[r²SCAN] ZnAlON (space group Pca21): NLO coefficient d_powder = 0.78 pm/V, max. d_SHG (all polarizations parallel) = 1.24 pm/V, Miller δ = 0.023 pm/V
[r²SCAN] La2Ti2O7 (space group Cmc21): NLO coefficient d_powder = 6.51 pm/V, max. d_SHG (all polarizations parallel) = 10.8 pm/V, Miller δ = 0.091 pm/V
[r²SCAN] YZrF7 (space group P21): NLO coefficient d_powder = 0.04 pm/V, max. d_SHG (all polarizations parallel) = 0.06 pm/V, Miller δ = 0.020 pm/V